| compound | space group | case | theory | remark | result |
|---|---|---|---|---|---|
| Al2Ca4O11Si2 | C2, #5 | boron on the silicon site (B(Si)), growth conditions most conducive to defect formation | r2SCAN with HSE06 band edges | - | formation energy with Fermi level at valence band top (charge +1) 1.35 eV; formation energy with Fermi level at valence band top (charge 0) 1.76 eV; formation energy with Fermi level at valence band top (charge -1) 2.85 eV |
| O8SiSn6 | F-43m, #216 | oxygen vacancy (V(O)), lattice site 16e (0.9, 0.9, 0.9), growth environment where the defect forms most readily | r2SCAN with HSE06 band edges | further charges may be stable; The perfect crystal gains by a distortion that a defect or a carrier set off in another calculation, so it is probably unstable at 0 K, and these numbers are for the undistorted form | formation energy with Fermi level at valence band top (charge +2) -0.55 eV; formation energy with Fermi level at valence band top (charge +1) 0.13 eV; formation energy with Fermi level at valence band top (charge 0) 0.92 eV; formation energy with Fermi level at valence band top (charge -1) 2.86 eV; formation energy with Fermi level at valence band top (charge -2) 4.79 eV |
| Sc3Se6Y | P21/m, #11 | magnesium on the yttrium site (Mg(Y)), growth conditions most conducive to defect formation | r2SCAN with HSE06 band edges | - | formation energy with Fermi level at valence band top (charge 0) 1.18 eV; formation energy with Fermi level at valence band top (charge -1) 1.20 eV |
| BaO9Te4 | C2/c, #15 | tellurium interstitial (Te(i)), growth conditions most conducive to defect formation | r2SCAN with HSE06 band edges | further charges may be stable | formation energy with Fermi level at valence band top (charge -2) 8.15 eV; formation energy with Fermi level at valence band top (charge -3) 12.09 eV; formation energy with Fermi level at valence band top (charge -4) 15.27 eV |
| yttrium scandate | Ibca, #73 | promethium on the yttrium site (Pm(Y)), lattice site 8e (0, 0.25, 0.04), growth environment where the defect forms most readily | r2SCAN with HSE06 band edges | further charges may be stable | formation energy with Fermi level at valence band top (charge 0) 0.44 eV; formation energy with Fermi level at valence band top (charge -1) 5.63 eV; formation energy with Fermi level at valence band top (charge -2) 10.88 eV |
| Cu2MgO4 | I41/a, #88 | copper-on-magnesium antisite (Cu(Mg)), in equilibrium with the host's decomposition products | r2SCAN with HSE06 band edges | - | formation energy with Fermi level at valence band top (charge -1) 2.87 eV |
| ordered Sb2Se1.5S1.5 | Pmc21, #26 | tellurium on the antimony site (Te(Sb)), 2b site (0.5, 0.21, 0.62), under growth conditions most favorable to the defect | r2SCAN+rVV10 with HSE06 band edges | - | formation energy with Fermi level at valence band top (charge +1) -0.51 eV; formation energy with Fermi level at valence band top (charge 0) 0.77 eV; formation energy with Fermi level at valence band top (charge -1) 1.61 eV |
| wurtzite GaN | P63mc | interstitial Ru, in the growth that favours it most | r2SCAN with HSE06 band edges | - | formation energy with Fermi level at valence band top (charge +4) 4.34 eV; formation energy with Fermi level at valence band top (charge +3) 4.17 eV; formation energy with Fermi level at valence band top (charge +2) 4.32 eV; formation energy with Fermi level at valence band top (charge +1) 6.73 eV; formation energy with Fermi level at valence band top (charge 0) 9.32 eV; formation energy with Fermi level at valence band top (charge -1) 12.52 eV |
| AsCaMgSbSr | Cmc21, #36 | lanthanum on the strontium site (La(Sr)), growth conditions most conducive to defect formation | r2SCAN+rVV10 with HSE06 band edges | - | formation energy with Fermi level at valence band top (charge +1) -0.56 eV; formation energy with Fermi level at valence band top (charge 0) 0.97 eV |
| cadmium telluride | P6422, #181 | silver on the cadmium site (Ag(Cd)), growth conditions most conducive to defect formation | r2SCAN+rVV10 with HSE06 band edges | - | formation energy with Fermi level at valence band top (charge 0) 0.74 eV; formation energy with Fermi level at valence band top (charge -1) 0.76 eV |
| langasite-type Ga5La3O14Sn | - | hydrogen interstitial (H(i)), growth conditions most conducive to defect formation | r2SCAN with HSE06 band edges | By its imaginary polar vibration the perfect crystal would distort at 0 K, and these numbers are for the undistorted form | formation energy with Fermi level at valence band top (charge +1) -2.20 eV; formation energy with Fermi level at valence band top (charge -1) 5.49 eV |
| rhombohedral antimony telluride | R-3m, #166 | nitrogen on the tellurium site (N(Te)), Wyckoff position 6c at (0, 0, 0.21), growth conditions giving the defect its lowest formation energy | r2SCAN+rVV10 with HSE06 band edges | - | formation energy with Fermi level at valence band top (charge 0) 2.78 eV; formation energy with Fermi level at valence band top (charge -1) 2.78 eV |